{"compound": "InP", "space_group": "#166", "method": "DFT (PBEsol)", "cell volume (hexagonal axes) [Å³]": 311.5, "number of atoms in the cell": 12}
{"compound": "B11 ZrAg", "method": "EAM (force field)", "remark": "doubtful: it relaxed to a cell whose proportions differ from the given one's by over 8%", "unit cell volume (4 atoms) [Å³]": 81.42}